Simulation summary

| formula | space group | method | g(E_F) [per eV per atom] |
|---|---|---|---|
| SmZnTl | P63/mmc, No. 194 | r2SCAN meta-GGA | 0.42 |
| BaSrPdAu | Amm2 | r2SCAN meta-GGA | 0.44 |
| Y4RuPd | C2/c, No. 15 | r2SCAN meta-GGA | 0.76 |
| TmCo4B | P6/mmm, No. 191 | r2SCAN meta-GGA | 0.58 |
| Ba2IrAuC | P4/mmm, No. 123 | r2SCAN meta-GGA | 0.48 |
| Zr2CrPt | P4/mmm | r2SCAN meta-GGA | 0.72 |
| HfPt4Cu3 | I4/mmm, No. 139 | r2SCAN meta-GGA | 0.40 |
| ScMg2Rh3 | P-3m1, No. 164 | r2SCAN meta-GGA | 0.40 |
| Y12Co6Ga | Im-3 | r2SCAN meta-GGA | 0.71 |
| Ti2FeNiIr2Al2 | P-4m2, No. 115 | r2SCAN meta-GGA | 0.41 |
| Mg2Pd6Te | P-62m | r2SCAN meta-GGA | 0.27 |
| Sc4AsP3 | Cmmm, No. 65 | r2SCAN meta-GGA | 0.11 |
| Ta4WRu3 | I4/mmm | r2SCAN meta-GGA | 0.68 |
| HfZr2Fe4As4 | Pm, No. 6 | r2SCAN meta-GGA | 0.28 |
| Dy5Au2Bi | I4/mcm | r2SCAN meta-GGA | 0.79 |
| V5W4Zn | P4/mmm, No. 123 | r2SCAN meta-GGA | 0.72 |
| La6Zr8F47 | C2, No. 5 | r2SCAN meta-GGA | 0.18 |
| Ca2Au3Sb | Fmmm, No. 69 | r2SCAN meta-GGA | 0.36 |
| YNi2Al5 | I4/mmm, No. 139 | r2SCAN meta-GGA | 0.35 |
| MnPd6Zn5 | Cmmm, No. 65 | r2SCAN meta-GGA | 0.20 |
| MnAu4 | Immm, No. 71 | r2SCAN meta-GGA | 0.26 |
| Ti5CrFe4 | P4/mmm, No. 123 | r2SCAN meta-GGA | 0.43 |
| Sr2Rh3PdSn4 | P-4m2, No. 115 | r2SCAN meta-GGA | 0.67 |
| SmNiGe2 | Cmcm | r2SCAN meta-GGA | 0.41 |
| La6IrSb2 | P-62m | r2SCAN+rVV10 | 0.85 |
| Sc3AlO | Cmmm, No. 65 | r2SCAN meta-GGA | 0.49 |
| Sr2Pt3Sn | R-3m, No. 166 | r2SCAN meta-GGA | 0.51 |
| Hf2ZrCo | P4/mmm | r2SCAN meta-GGA | 0.83 |
| VIrB3 | Cmcm, No. 63 | r2SCAN meta-GGA | 0.31 |
| LaCo2C2 | I4/mmm | r2SCAN meta-GGA | 0.42 |
| PdPtAuZn | P4mm, No. 99 | r2SCAN meta-GGA | 0.30 |
| TiNb6Mo2 | C2/m, No. 12 | r2SCAN meta-GGA | 1.13 |